DFT results

r²SCAN+U run on Ba2Ti3V2O9 (Amm2) finished: conventional cell volume (32 atoms) = 388.5 Å³
r²SCAN+U run on cubic Tl2ZnVF6 (Fm-3m, no. 225) finished: conventional cell volume (40 atoms) = 574.4 Å³
DFT-r2SCAN run on monoclinic Sc3Pd7 (C2/m, no. 12) finished: conventional cell volume (Z = 2) = 321.2 Å³
DFT-r2SCAN run on triclinic Ca2La2O5 (P-1, no. 2) finished: conventional cell volume = 988.5 Å³, number of atoms in the cell = 63, volume per atom = 15.69 Å³
DFT (LDA) run on cubic rubidium hexafluoroscandate (Rb3ScF6) (Fm-3m, no. 225) finished: conventional cell volume (Z = 4) = 739.7 Å³, volume per atom = 18.49 Å³
DFT (LDA) run on orthorhombic BaSbAs (Amm2, no. 38) finished: conventional cell volume (Z = 4) = 364.6 Å³
DFT-PBE run on orthorhombic GeSc2Se2Te2 (Imm2, no. 44) finished: conventional cell volume = 374.5 Å³, number of formula units Z = 2
DFT-HSE06 run on orthorhombic BaSr3Ti2O8 (Amm2, no. 38) finished: conventional cell volume = 390.0 Å³, number of atoms in the cell = 28
DFT-PBEsol run on hexagonal SrAlSi (P-6m2, no. 187) finished: conventional cell volume (Z = 1) = 72.50 Å³
DFT-PBEsol run on cubic Sr2MnVO6 (Fm-3m, no. 225) (remark: doubtful) finished: conventional cell volume = 436.0 Å³, number of atoms in the cell = 40
PET-OMat-S (machine-learned potential) run on tetragonal CdIn2SnP4 (I-42m, no. 121) finished: conventional cell volume (16 atoms) = 421.3 Å³
r²SCAN+D3(BJ) run on LiHgBr3 (C2/m) finished: conventional cell volume = 578.1 Å³, number of formula units Z = 4, volume per atom = 28.90 Å³
r²SCAN+rVV10 run on cubic NiAsSe (P213, no. 198) finished: conventional cell volume (Z = 4) = 197.0 Å³
DFT-r2SCAN run on CdHg3Se3Te (R3m) finished: conventional cell volume (hexagonal axes) = 740.4 Å³, number of formula units Z = 3
PET-OMAD-S (machine-learned potential) run on tetragonal CdZn4Se5 (I-4m2, no. 119) finished: conventional cell volume (20 atoms) = 468.9 Å³
DFT-r2SCAN run on monoclinic Fe4Al13 finished: conventional cell volume (Z = 6) = 1437 Å³, volume per atom = 14.09 Å³
PET-OMat-S (machine-learned potential) run on triclinic Mn4ZrTiSe8 (P-1, no. 2) finished: conventional cell volume = 296.0 Å³, number of formula units Z = 1, volume per atom = 21.15 Å³
PET-OMAD-S (machine-learned potential) run on cubic BST 50/50 (BaSrTi2O6) (Fm-3m, no. 225) finished: conventional cell volume = 487.2 Å³, number of atoms in the cell = 40, volume per atom = 12.18 Å³
r²SCAN+rVV10 run on orthorhombic TlHgAuTe2 (Pnma, no. 62) finished: conventional cell volume (Z = 4) = 588.4 Å³, volume per atom = 29.42 Å³
DFT-r2SCAN run on orthorhombic SnGe2SiO8 (Cmm2, no. 35) finished: conventional cell volume (24 atoms) = 229.7 Å³
PBE+U run on rhombohedral Zn3TlCrO6 (R3m, no. 160) finished: conventional cell volume (hexagonal axes) = 421.7 Å³, number of formula units Z = 3
HISS run on rhombohedral Zn3GaAlO6 (R3m, no. 160) finished: conventional cell volume (hexagonal axes) = 351.8 Å³, number of formula units Z = 3
DFT-PBE run on tetragonal KScSn2O6 (P4/mmm, no. 123) finished: conventional cell volume (Z = 1) = 132.4 Å³, volume per atom = 13.24 Å³
DFT-PBEsol run on CrB-type tungsten monoboride finished: conventional cell volume (8 atoms) = 82.10 Å³
DFT-HSE06 run on low cristobalite (silicon(IV) oxide) finished: conventional cell volume (Z = 4) = 181.9 Å³
DFT-r2SCAN run on rhombohedral CdPbTe2 (R-3m, no. 166) finished: conventional cell volume (hexagonal axes) = 377.1 Å³, number of atoms in the cell = 12
PBE+U run on monoclinic Gd2NiRuO6 (P21/c, no. 14) finished: conventional cell volume = 237.6 Å³, number of atoms in the cell = 20
DFT-r2SCAN run on rhombohedral LiMg2Sn2 (R-3m, no. 166) finished: conventional cell volume (hexagonal axes) = 350.9 Å³, number of atoms in the cell = 15
DFT-PBEsol run on trigonal Al3BiAsSb (P3m1, no. 156) finished: conventional cell volume (Z = 1) = 167.5 Å³
DFT-r2SCAN run on hexagonal Ti2Si (P63/mmc, no. 194) finished: conventional cell volume = 89.77 Å³, number of formula units Z = 2, volume per atom = 14.96 Å³
DFT-PBEsol run on orthorhombic Ta2NbAl9 (Fmmm, no. 69) finished: conventional cell volume (Z = 4) = 759.1 Å³, volume per atom = 15.82 Å³
MACE-MPA-0 (machine-learned potential) run on triclinic Hf2Nb2TaTi3C8 (P1, no. 1) finished: conventional cell volume = 179.4 Å³, number of atoms in the cell = 16, volume per atom = 11.21 Å³